Simulation summary

Compound	Space group	Theory	Result
YCuP₂	Fmm2	r2SCAN	absorption cross section per particle volume (C_abs/V) for a small sphere immersed in water, 400 to 700 nm 10 μm²/μm³; absorption cross section per particle volume (C_abs/V) for a small sphere immersed in water, 700 to 1350 nm 5.2 μm²/μm³
Sc₃PdAl₂	P4/mmm	r2SCAN	absolute value of eQV_zz/h at the aluminum nucleus 0.369 MHz; frequency of the uppermost Al NQR line 0.111 MHz